We ran r2SCAN on monoclinic Sc6CO5 (space group C2/m) and found that its mean Bader charge (Sc) is 1.69 e, its mean Bader charge (C) is -2.35 e and its mean Bader charge (O) is -1.56 e.
When monoclinic Cu3Ag (space group C2/m) is calculated with r2SCAN, the mean Bader charge (Cu) is 0.05 e and the mean Bader charge (Ag) is -0.14 e.
We ran r2SCAN+rVV10 on monoclinic C16H14N8S2 (space group P21/c) and found that its mean Bader charge (C) is 0.13 e, its mean Bader charge (H) is 0.08 e, its mean Bader charge (N) is -0.45 e and its mean Bader charge (S) is 0.23 e.
When monoclinic TlTh2(PO4)3 (space group C2/c) is calculated with r2SCAN, the mean Bader charge (Tl) is 0.86 e, the mean Bader charge (Th) is 2.95 e, the mean Bader charge (P) is 3.87 e and the mean Bader charge (O) is -1.53 e.